Task: estimate the PBEsol result for SnSi₂GeO₈ [P1̄].
Answer: unit-cell volume 110.8 Å³, number of atoms in the cell 12 and volume per atom 9.233 Å³